First-principles data

r2SCAN+rVV10 predicts that LiCd2InTe4 in I-42m has a net moment of 0.00 μB per formula unit. r2SCAN+U gives tetragonal FeMoO7Sr3 in I4mm a net moment of 0.00 μB per formula unit. DFT-r2SCAN predicts that monoclinic As2Co3O9Rb2 in C2 has a net moment of 0.00 μB per formula unit. DFT-r2SCAN predicts that monoclinic O6Sc2W in P2/c has a net moment of 0.00 μB per formula unit. r2SCAN+rVV10 gives hexagonal Bi2Ge2Te5 in P-3m1 a net moment of 0.00 μB per formula unit. DFT-r2SCAN gives orthorhombic Ni2YZr in Pmma a net moment of 0.00 μB per formula unit. DFT-r2SCAN predicts that PbTa2O6 in Pnma has a net moment of 0.00 μB per formula unit. revTPSS predicts that TaV2Si6 in C222 has a net moment of 0.00 μB per formula unit. DFT-r2SCAN gives tetragonal BCuMg2S4 in I-4 a net moment of 0.00 μB per formula unit. r2SCAN+rVV10 gives Li3TaSe4 in I-42m a net moment of 0.00 μB per formula unit. DFT-r2SCAN gives tetragonal Ba2Ga2KMg2NaSe8 in P-4 a net moment of 0.00 μB per formula unit. rVV10 gives orthorhombic Fe4GaV3 in Pmmm (remark: another spin order may be lower) a net moment of 1.38 μB per formula unit. DFT-r2SCAN predicts that tetragonal CoMnPd3Pt3 in P-4m2 (remark: another spin order may be lower) has a net moment of 8.31 μB per formula unit. r2SCAN+rVV10 predicts that orthorhombic CuGe2RbS5 in P2221 has a net moment of 0.00 μB per formula unit. r2SCAN+rVV10 gives trigonal S2Se8Sn3V2 in P3m1 (remark: another spin order may be lower) a net moment of 2.15 μB per formula unit. DFT-r2SCAN predicts that orthorhombic Li2NO2P in Aem2 has a net moment of 0.00 μB per formula unit.